DFT results

| compound | space group | method | remark | result |
|---|---|---|---|---|
| tetragonal GaAu3Sr | P4/nmm | PBEsol | - | volume of the conventional unit cell (10 atoms) 216.4 Å³ |
| cubic AlInLa2 | Fm-3m | PBEsol | - | cell volume V (16 atoms) 450.0 Å³; volume per atom 28.12 Å³ |
| rhombohedral Ta3Ni5O12 | R3c | r²SCAN | - | cell volume V (hexagonal axes, 120 atoms) 1279 Å³ |
| In2S3 | R-3c | PBE | - | unit cell volume (hexagonal axes, Z = 6) 687.6 Å³ |
| orthorhombic Fe4Tm3Si4 | Immm | PBE | - | conventional cell volume 349.1 Å³; number of atoms in the cell 22 |
| tetragonal Pd4ZrMg3 | P4/mmm | PBEsol | - | cell volume V (8 atoms) 128.7 Å³ |
| cubic HgCs2F6 | Fm-3m | LDA | - | unit cell volume (Z = 4) 660.6 Å³ |
| orthorhombic DyTl2Cl5 | Pnma | r2SCAN+rVV10 | - | unit cell volume (32 atoms) 861.4 Å³ |
| monoclinic GaAl5P4As2 | Cm | r²SCAN | - | cell volume V 509.2 Å³; number of atoms in the cell 24 |
| tetragonal Mo2NaKF6 | I4/mmm | r2SCAN+U | - | unit-cell volume (20 atoms) 360.8 Å³ |
| PbZn4Te5 | R-3m | PET-OMAD-S (machine-learned potential) | - | unit cell volume (hexagonal axes, Z = 3) 736.2 Å³ |
| triclinic V3Pb2O9 | P1 | r2SCAN+U | - | unit cell volume 381.9 Å³; number of formula units Z 2; volume per atom 13.64 Å³ |
| BiSbSe2Te | R3m | PBE+D3(BJ) | - | unit cell volume (hexagonal axes) 433.2 Å³; number of formula units Z 3 |
| Zr15WN16 | Cmmm | r²SCAN | - | cell volume 1526 Å³; number of atoms in the cell 128; volume per atom 11.92 Å³ |
| PtGa4 | Ccce | PET-MAD-S 1.6 (machine-learned potential) | doubtful: it relaxed to a cell whose proportions differ from the given one's by over 8% | cell volume V 371.4 Å³; number of formula units Z 4 |
| tetragonal InLi3Rb2S4 | P42/nnm | r²SCAN | - | conventional cell volume (Z = 2) 470.2 Å³ |
| monoclinic GeReS3 | P21/c | vdW-DF-cx | - | cell volume V (40 atoms) 753.2 Å³ |
| CuAu-ordered Ga2PAs | P-4m2 | PBEsol | - | volume of the conventional unit cell 85.41 Å³; number of atoms in the cell 4 |
| trigonal Mn2MgSr2P2O2 | P-3m1 | r²SCAN | - | unit cell volume 172.7 Å³; number of atoms in the cell 9 |
| trigonal MgHg2SeTe2 | P3m1 | PBEsol | - | volume of the unit cell 190.9 Å³; number of formula units Z 1 |
| YFAt2 | Cm | LDA | - | unit cell volume (8 atoms) 224.8 Å³ |
| FePt2Ga | I4/mmm | PBEsol | - | cell volume 111.5 Å³; number of formula units Z 2 |
| cubic Cu2TaTi | Fm-3m | r²SCAN | - | volume of the conventional unit cell (16 atoms) 232.3 Å³ |
| HP-SnPdLa | - | PET-OMat-S (machine-learned potential) | - | cell volume (9 atoms) 219.1 Å³; volume per atom 24.34 Å³ |